DFT results

Ga₂Ru₃La₅ in I2₁3, cubic
functional: r²SCAN
phonon energy at which the cumulative resistivity at 77 K reaches 50% of its total: 8.8 meV

AlPtHf in P6̄2m, hexagonal
functional: r²SCAN
phonon energy at which the cumulative resistivity at 77 K reaches 50% of its total: 12 meV